DFT results

Within LDA, Ba2SrCa [F-43m, #216] is found to have an average DOS within approximately ±0.4 eV of the Fermi level of 1.246 states/eV per atom.
Within r²SCAN, Mg2Ru2As [P4/mbm, #127] is found to have a nearest-neighbour bond length d(Ru–As) of 2.37 Å and a nearest-neighbour bond length d(Mg–Ru) of 2.73 Å.
Sc4Sb2PSe [P2/m] was studied in r²SCAN, where its DOS at the Fermi level equals 0.29 per eV per atom.
PdTe(10-11) [P63/mmc] on top of In4Te3(100) [Pnnm] was studied in r2SCAN+rVV10, where its minimum interfacial distance equals 2.59 Å and its interface dipole Δ equals 0.68 eV.
Within r²SCAN, AgBiW2O8 [C2/m, #12] (remark: has imaginary modes) is found to have a wavenumber of the highest-lying longitudinal polar phonon of 936 cm^-1.
Within HISS+SOC, Rb2Ca2SbBi [P4mm, #99] is found to have a conduction-band effective mass of 0.20 mₑ.
Within r²SCAN, L12 HfAl3 is found to have a square root of the mean-square Fermi velocity of 0.94 ×10⁶ m/s, a logarithmic average phonon frequency ω_log of 21 meV, an Allen–Dynes root-mean-square phonon frequency ω2 of 26 meV, a λ⟨(ħω)²⟩ of 270 meV², an energy below which phonons contribute 50% of the EPC constant λ of 25 meV and a high-energy cut-off of the phonon spectrum of 43 meV.
ScBiRu2O6 [R3, #146] was studied in BEEF-vdW (remark: doubtful: the average over energy may be far from the value at the Fermi level itself, and can even change the other way), where its average DOS within approximately ±0.4 eV of the Fermi level equals 0.692 states/eV per atom.